First-principles data

Compound; Space group; System; Method; Result
Ba5Se2I6; C2/m; -; rev-vdW-DF2; calculated smallest direct gap 2.088 eV
InSiTe3; P-31m; [11-20]–[1-100] shear strain: +1.5%; HSE06+D3(BJ); "calculated smallest direct gap 1.250 eV; median energy of the optical transitions 4.017 eV"
C14H24Sn2; C2/m; -; PBEsol0; calculated smallest direct gap 6.508 eV
Ba2ZnSeO6; Fm-3m; -1.2% uniaxial deformation along [001]; HSE06; "calculated smallest direct gap 1.426 eV; energy relative to the unstrained cell 0.413 meV/atom; uniaxial stress, positive in tension -0.831 GPa"
CdHg2STe2; Cmc21; (010) surface, 7.7 Å film; HSE06; calculated smallest direct gap 1.625 eV
Ba2SrIn3Ge3H3; R3; keeping the Ba2SrIn3Sn3H3 lattice; LDA; calculated smallest direct gap 0.189 eV
Lu2O2Te; P-3m1; biaxially strained by +1% in the (10-10) plane, cell otherwise fixed; HSE06; "calculated smallest direct gap 1.025 eV; energy relative to the unstrained cell 2.907 meV/atom; mean in-plane stress, positive in tension 2.535 GPa"
MgHgS2; Cm; -1% biaxial strain in the (001) plane; HSE06; "calculated smallest direct gap 2.078 eV; energy relative to the unstrained cell 1.041 meV/atom; mean in-plane stress, positive in tension -0.694 GPa"